Compound & Symmetry & Functional & Result \\
\hline
HgGeO3 & R32, No. 155 & r²SCAN & unit cell volume (hexagonal axes) 353.1 Å³; number of formula units Z 6; volume per atom 11.77 Å³ \\
Al3PAs2 & Cm, No. 8 & PET-OMAD-S (machine-learned potential) & volume of the unit cell 528.8 Å³; number of atoms in the cell 24; volume per atom 22.03 Å³ \\
Zn3Al5 & R-3m, No. 166 & DFT-LDA & unit cell volume (hexagonal axes, Z = 3) 359.3 Å³ \\
WAl3 & Pm-3m, No. 221 & EAM (force field) & conventional cell volume 66.69 Å³; number of atoms in the cell 4 \\
ZnSi4N4 & P21/c & r²SCAN & unit cell volume 247.9 Å³; number of atoms in the cell 18 \\
ZrZnAl & Imma, No. 74 & r²SCAN & cell volume (12 atoms) 204.4 Å³ \\
ScRhS & F-43m & r2SCAN+D3(BJ)-ATM & volume of the unit cell 202.8 Å³; number of formula units Z 4 \\
(Br2)(Cl2)(ICl3) & P1, No. 1 & rev-vdW-DF2 & conventional cell volume 245.3 Å³; number of formula units Z 1 \\
CsMoO2(PO4) & Fddd & r²SCAN & cell volume (Z = 16) 2274 Å³ \\
Li2MnTiO4 & P4122 & r2SCAN+U & unit cell volume 307.2 Å³; number of formula units Z 4 \\
NiZnSb & F-43m, No. 216 & r²SCAN & unit-cell volume (Z = 4) 203.5 Å³ \\
Y6Bi3Sb2Se & C2/m, No. 12 & r2SCAN+rVV10 & unit cell volume 704.9 Å³; number of formula units Z 2; volume per atom 29.37 Å³ \\